Calculated properties

With B3LYP, we obtain for Ti3AlC2 in P63/mmc, no. 194 a volume of the conventional unit cell (12 atoms) of 153.5 Å³. Calculations on Ba2AuInO4 in P4/mmm with r²SCAN+rVV10 yield a volume of the conventional unit cell of 145.6 Å³ and a number of formula units Z of 1. With r²SCAN+rVV10, we obtain for Cs2Sn2Se2S3 in C2/c, no. 15 a volume of the conventional unit cell of 1122 Å³ and a number of atoms in the cell of 36. With MACE-MPA-0 (machine-learned potential), we obtain for Nb2TaMoP4 in P-6m2, no. 187 a volume of the conventional unit cell of 242.7 Å³ and a number of formula units Z of 2. With PET-OMat-S (machine-learned potential), we obtain for cubic CsSnBr3 a volume of the conventional unit cell of 205.6 Å³, a number of atoms in the cell of 5 and a volume per atom of 41.11 Å³. With r²SCAN+rVV10, we obtain for NaSbClF5 in P1, no. 1 a volume of the conventional unit cell (8 atoms) of 132.5 Å³. With r²SCAN, we obtain for Ni5PtAl2 in I4/mmm, no. 139 a volume of the conventional unit cell of 187.4 Å³ and a number of atoms in the cell of 16. Calculations on Y2Ni2In in P4/mbm, no. 127 with r²SCAN yield a volume of the conventional unit cell of 198.8 Å³ and a number of formula units Z of 2. With r²SCAN, we obtain for La2In in P63/mmc, no. 194 a volume of the conventional unit cell (Z = 2) of 197.2 Å³ and a volume per atom of 32.86 Å³. With r²SCAN, we obtain for YAu3 in Pmmn, no. 59 a volume of the conventional unit cell of 158.6 Å³ and a number of formula units Z of 2. With r²SCAN+rVV10, we obtain for Cs2HfTe3 in Cmcm, no. 63 a volume of the conventional unit cell (Z = 4) of 1051 Å³. With r²SCAN+rVV10, we obtain for Cs2HgI4 in P21/m, no. 11 a volume of the conventional unit cell of 660.5 Å³ and a number of formula units Z of 2.